AgSr in Cmcm, No. 63 by DFT (r2SCAN) => T_lum (film thickness 10 nm) 45 %, spectral extent of optical hyperbolicity 0.00 eV, avg. Im ε_inter for λ from 800 to 2500 nm 26
AgSr2Zn in P21/m, No. 11 by DFT (r2SCAN) => T_lum (film thickness 10 nm) 49 %, spectral extent of optical hyperbolicity 0.00 eV, avg. Im ε_inter for λ from 800 to 2500 nm 34
CaNSr in P21/m, No. 11 by r2SCAN+rVV10 => T_lum (film thickness 10 nm) 64 %, spectral extent of optical hyperbolicity 0.93 eV, avg. Im ε_inter for λ from 800 to 2500 nm 0.18
AlS2Te in R-3m, No. 166 by DFT (r2SCAN) => T_lum (film thickness 10 nm) 56 %, spectral extent of optical hyperbolicity 0.80 eV, avg. Im ε_inter for λ from 800 to 2500 nm 3.5
BaSr2CaAu in P4/mmm by DFT (r2SCAN) => T_lum (film thickness 10 nm) 47 %, spectral extent of optical hyperbolicity 0.00 eV, avg. Im ε_inter for λ from 800 to 2500 nm 27
C2Fr2KO6 in C2/m, No. 12 by DFT (r2SCAN) => T_lum (film thickness 10 nm) 98 %, spectral extent of optical hyperbolicity 0.00 eV, avg. Im ε_inter for λ from 800 to 2500 nm 0.49